ScC (Pnma), element: C, hole: whole by r2SCAN, with a whole hole -> first inflection point of the C K-edge with a full core hole 282.4 eV, position of the lowest-energy peak in the carbon K-edge X-ray absorption spectrum calculated with a full 1s core hole 287.3 eV, absorption cross-section at the first C K-edge peak with a full core hole 2.586 Mb, C K-edge XANES main peak position with a full core hole 287.3 eV